First-principles data

* CaO2 (C2/c), +1% uniaxial strain along [010]: r2SCAN+D4 wavenumber of the lowest-lying optical phonon at the Brillouin zone centre (negative if imaginary) 172.2 cm^-1, average high-frequency dielectric constant 3.208, n_avg (long-wavelength limit, mean over directions) 1.791 [lab value: unstrained CaO2 (tetragonal, I4/mmm): refractive index = 1.895 (at 589 nm)]
* Ga4B2As3Sb3 (P3m1): DFT-PBEsol (remark: doubtful: differences from other cells or methods may come from unequal k-meshes, smearings or other settings) wavenumber of the lowest-lying optical phonon at the Brillouin zone centre (negative if imaginary) 31.07 cm^-1
* trigonal VInCaF6 (No. 149), under uniaxial strain of -2.25% in the [0001] direction, other dimensions fixed: DFT-PBEsol wavenumber of the lowest-lying optical phonon at the Brillouin zone centre (negative if imaginary) 48.09 cm^-1
* HfZrS2Se2 (Cm), +3% uniaxial strain along [010]: rVV10 wavenumber of the lowest-lying optical phonon at the Brillouin zone centre (negative if imaginary) 56.74 cm^-1
* orthorhombic Al2GaZnLa (No. 44): MACE-MPA-0 (machine-learned potential) wavenumber of the lowest-lying optical phonon at the Brillouin zone centre (negative if imaginary) 62.97 cm^-1
* WC-type ZrS (P-6m2): hybrid DFT (HSE06) wavenumber of the lowest-lying optical phonon at the Brillouin zone centre (negative if imaginary) 319.1 cm^-1
* cubic ZnNiPtHf (No. 216), (111) in-plane biaxial strain of +1%: DFT (r2SCAN) wavenumber of the lowest-lying optical phonon at the Brillouin zone centre (negative if imaginary) 99.80 cm^-1
* hexagonal InAgTi (No. 194): DFT-PBEsol wavenumber of the lowest-lying optical phonon at the Brillouin zone centre (negative if imaginary) 51.42 cm^-1, ρph(300 K) in the ab plane 90.97 micro-ohm cm, phonon-limited resistivity along the c axis at 300 K 15.67 micro-ohm cm, electron-phonon coupling parameter 0.432, electron mean free path (EMFP) at 300 K 3.196 nm
* hexagonal Ag3In2Sr (No. 191): MACE-MPA-0 (machine-learned potential) wavenumber of the lowest-lying optical phonon at the Brillouin zone centre (negative if imaginary) 16.88 cm^-1
* CsRb3K2As2 (P3m1), +2% uniaxial strain along [0001]: SevenNet-0 (machine-learned potential) wavenumber of the lowest-lying optical phonon at the Brillouin zone centre (negative if imaginary) 34.15 cm^-1
* rhombohedral ZnIr2Y (No. 160), at the lattice parameters of YCo2Zn: DFT (r2SCAN) wavenumber of the lowest-lying optical phonon at the Brillouin zone centre (negative if imaginary) 98.46 cm^-1
* tetragonal CuSc2Si2 (No. 127): hybrid DFT (HSE06) wavenumber of the lowest-lying optical phonon at the Brillouin zone centre (negative if imaginary) 96.70 cm^-1
* orthorhombic CoSi (cobalt monosilicide) (No. 62), +1% strain applied along the [010] axis: DFT-PBEsol wavenumber of the lowest-lying optical phonon at the Brillouin zone centre (negative if imaginary) 144.8 cm^-1
* tetragonal Ga7PSb6 (No. 119): DFT (r2SCAN) wavenumber of the lowest-lying optical phonon at the Brillouin zone centre (negative if imaginary) 39.41 cm^-1
* trigonal PtZrHfSe6 (No. 156), [11-20]–[1-100] shear strain: +1.12%: r2SCAN+D3(BJ) wavenumber of the lowest-lying optical phonon at the Brillouin zone centre (negative if imaginary) 19.56 cm^-1
* cubic AlNi2Ta (No. 225), (001) in-plane biaxial strain of +1%: DFT (r2SCAN) wavenumber of the lowest-lying optical phonon at the Brillouin zone centre (negative if imaginary) 122.8 cm^-1